Simulation summary

crystal; symmetry; functional; remark; result
Ca4P6N12S; I-43m; r2SCAN; signs depend on the cell's orientation; r41^ion 1.26 pm/V
tetragonal CuGaCl4 (copper gallium chloride); #112; r2SCAN; signs depend on the cell's orientation; "r41^ion -3.42 pm/V; r63^ion -1.87 pm/V"
MgHg2Te3; Cmc21; r2SCAN and r2SCAN+rVV10; signs depend on the cell's orientation; "r33^ion -5.07 pm/V; r23^ion 2.54 pm/V; r51^ion 2.10 pm/V; r42^ion 1.56 pm/V; r13^ion 1.57 pm/V"
GaAlTe2; P-6m2; r2SCAN and r2SCAN+rVV10; signs depend on the cell's orientation; r22^ion -0.13 pm/V
Mg4Te3Se; P-4m2; r2SCAN and r2SCAN+rVV10; signs depend on the cell's orientation; "r13^ion 0.46 pm/V; r51^ion 0.50 pm/V"
orthorhombic YInS3 (yttrium indium sulfide); #40; r2SCAN and r2SCAN+rVV10; signs depend on the cell's orientation; "r33^ion 2.61 pm/V; r23^ion -2.69 pm/V; r51^ion -0.22 pm/V; r13^ion -0.10 pm/V; r42^ion -0.65 pm/V"
tetragonal WOCl4; #79; r2SCAN and r2SCAN+rVV10; signs depend on the cell's orientation; "r33^ion 8.84 pm/V; r13^ion 1.32 pm/V; r51^ion 0.84 pm/V; r41^ion 0.31 pm/V"
tetragonal Ba5OS4; #79; r2SCAN and r2SCAN+rVV10; signs depend on the cell's orientation; "r51^ion 3.62 pm/V; r33^ion -0.72 pm/V; r13^ion 0.73 pm/V; r41^ion -0.11 pm/V"
half-Heusler TiRhSb; -; r2SCAN; signs depend on the cell's orientation; r41^ion -1.07 pm/V
monoclinic TlTbP2Se6; #4; r2SCAN and r2SCAN+rVV10; signs depend on the cell's orientation; "r22^ion -1.23 pm/V; r61^ion -0.65 pm/V; r43^ion 0.38 pm/V; r12^ion -0.13 pm/V; r63^ion 0.21 pm/V; r32^ion 0.41 pm/V"
monoclinic KLiSi2O5; #4; r2SCAN; signs depend on the cell's orientation; "r61^ion -0.30 pm/V; r52^ion 0.36 pm/V; r12^ion -0.24 pm/V; r22^ion -0.48 pm/V; r32^ion -0.26 pm/V; r63^ion 0.28 pm/V"
Sr14Sn3As12; R3; r2SCAN and r2SCAN+rVV10; signs depend on the cell's orientation; "r33^ion -2.47 pm/V; r51^ion -0.74 pm/V; r22^ion 0.04 pm/V; r13^ion -1.14 pm/V; r11^ion 0.21 pm/V; r41^ion -0.42 pm/V"